Calculated properties

When rhombohedral ordered Hg₀.₅Mg₀.₅S [R3m] is calculated with DFT-LDA, the lowest optical phonon at the zone centre (negative if imaginary) is 42.44 cm⁻¹.

When half-Heusler titanium cobalt antimonide (331) [F4̄3m] (no spin) is calculated with r2SCAN+rVV10 (remark: may be polar), the surface energy is 2.33 J/m².

We ran r²SCAN on FeCo2NiAl2 [P-3m1] and found that its density is 6.83 g/cm³, its energy above competing phases is 13 meV/atom, its cohesive energy is 4.80 eV/atom and its states at Fermi level is 0.16 per eV per atom.

We ran GGA-PBE on trigonal Ba₂FeC₆N₆ [P3̄] (compare: mixture) and found that its volume in PBE is 19.72 Å³ per atom and its formation energy in PBE is -0.351 eV per atom.

We ran r2SCAN+U+rVV10 fit to orders, Monte Carlo on orthorhombic CrMn₂BrCl₅ [Pmn2₁] (transition: Néel) and found that its Néel temperature by the fit to orders is 76 K.

In the lab, AgLuTe2 (P3m1) shows a density of 8.06 g/cm³ (trigonal, CuScS2 type, X-ray). We ran r2SCAN+rVV10 on trigonal AgLuTe₂ [P3m1] and found that its density is 7.36 g/cm³ and its cohesive energy is 4.15 eV/atom.

When hexagonal Mg₂Eu [P6/mmm] is calculated with GGA-PBE, the shear modulus is 15 GPa and the Young's modulus is 38 GPa.

When cubic Tc₂MoTi [Fm3̄m] is calculated with r²SCAN, the share of sunlight that a flat surface absorbs is 36 %, the plasmonic quality −ε1/ε2 at 633 nm is 0.00, the reflectance at 633 nm is 63 %, the transmittance of daylight through a film 10 nm thick is 12 %, the contrast of the reflectance between polarisations at 633 nm is 0 points and the mean ε2 of the transitions between bands from 800 to 2500 nm is 49.6.

We ran PBE+D3(BJ) on a sheet of WMo3S8 [Pm] (1 layer) and found that its cleavage energy is 0.53 J/m².

We ran r²SCAN on orthorhombic AlBe₂Nb₂ [Fdd2] and found that its density is 5.68 g/cm³, its energy above competing phases is 30 meV/atom, its cohesive energy is 5.11 eV/atom and its states at Fermi level is 0.41 per eV per atom.

Measurements on WS2 (P63/mmc) find a formation enthalpy of -62 kcal/mol (298 K). We ran r²SCAN on 2H-tungsten disulfide and found that its formation energy is -0.91 eV per atom.

We ran HSE on α-manganese tetrafluoride and found that its net magnetic moment is 0.00 μB per atom.

When monoclinic MoMn₂O₅ [C2/m] is calculated with r2SCAN+U, the lesser of the donor's d share of the valence edge and the acceptor's d share of the conduction edge is 46 %.

We ran GGA-PBE on chalcopyrite-type LiPN₂ (+2% uniaxial strain along [100], other dimensions held) and found that its mean electron effective mass is 0.46 electron masses.

When half-Heusler BiCoZr is calculated with PET-OMAD, the rise of pressure for each kelvin at fixed volume and 300 K by a learned potential is 3.46 MPa/K.

When a two-dimensional (2D) nanosheet of rhombohedral GaInSSe [R3m] (2 layers) is calculated with PET-MAD-S 1.6+D3(BJ) (machine-learned potential), the cleavage energy is 0.29 J/m².

We ran PBE+D3(BJ) on a two-dimensional (2D) nanosheet of trigonal ZrTe₂ (zirconium ditelluride) [P3̄m1] (2 layers) and found that its cleavage energy is 0.59 J/m².

We ran GGA-PBE on half-Heusler AuLiSb and found that its net magnetic moment is 0.00 μB per atom.

When orthorhombic AgNaP₂S₆ [F222] is calculated with HSE, the formation energy is -0.39 eV per atom.

When trigonal Rb₆Po₂S [P3̄m1] is calculated with r2SCAN+rVV10, the volume is 48.3 Å³ per atom.

When Ti4CN3 [Pm-3m] is calculated with r²SCAN (remark: doubtful: it includes the strain energy of another functional's geometry), the energy of mixing from TiC and TiN in the Fm-3m structure is -24.32 meV/atom.

When cubic Ag₂LiSi [Fm3̄m] is calculated with PET-OMAD-S (machine-learned potential), the bulk modulus is 88 GPa.

When trigonal ordered Sc₀.₅Ga₀.₅N [P3m1] (at 10 GPa) is calculated with GGA-PBEsol, the volume is 12.1 Å³ per atom.

When hexagonal WSnS₂Se₂ [P6̄m2] is calculated with PET-OMat-S (machine-learned potential) (remark: doubtful: it includes the strain energy of another functional's geometry), the formation energy is -0.25 eV per atom.